Calculated properties

formula, symmetry, theory, remark, result
KBaCeTaO6, F-43m, r2SCAN, -, magnetic moment 0.00 μB/formula unit
GaFe5, "P4/mmm, no. 123", PBEsol, another spin order may be lower, magnetic moment per formula unit 10.18 μB
NpUCsO6, "Imma, no. 74", r2SCAN, -, net magnetic moment 0.00 μB/formula unit
GaZn2O2N, "Cmc2_1, no. 36", HSE06+D3, -, net magnetic moment 0.00 μB/formula unit
ThSi2-type YSi2, -, r2SCAN, -, magnetic moment per formula unit 0.00 μB
In4S5, "R-3m, no. 166", r2SCAN, -, magnetic moment per formula unit 0.00 μB
GaTi6C, "R-3, no. 148", r2SCAN, -, magnetic moment per formula unit 1.06 μB
TaCrC2, "P4/mmm, no. 123", v2-sregTM, another spin order may be lower, magnetic moment 2.32 μB per formula unit
Cd7I12, P2/m, r2SCAN+rVV10, -, total spin moment 0.00 μB per formula unit
Mn2SeTe, "P3m1, no. 156", r2SCAN+rVV10, not the ground state, magnetic moment 10.0 μB per formula unit
ZnAu2Ti, "P4/mmm, no. 123", r2SCAN, -, net magnetic moment 1.09 μB/formula unit
HfSc4N4, "I4/m, no. 87", r2SCAN+rVV10, -, magnetic moment per formula unit 0.00 μB
Ru2Sr2GeN, "Immm, no. 71", r2SCAN, -, magnetic moment 0.00 μB/formula unit
Co2Se3, "R-3, no. 148", PBEsol, another spin order may be lower, magnetic moment 0.64 μB/formula unit
NbTiPmO6, "P312, no. 149", HSE06, 4f moments left out, magnetic moment per formula unit 0.00 μB
Ni7FeB4, "Cmm2, no. 35", r2SCAN, another spin order may be lower, total spin moment 2.75 μB/formula unit